Task: estimate the r²SCAN+U result for Ca1 Cl6 Tl1 U1 (No. 163).
Answer: mean Bader basin volume V_Bader of Tl 34.7 Å³, mean Bader basin volume V_Bader of Ca 13.2 Å³, mean Bader basin volume V_Bader of U 22.0 Å³ and mean Bader basin volume V_Bader of Cl 36.9 Å³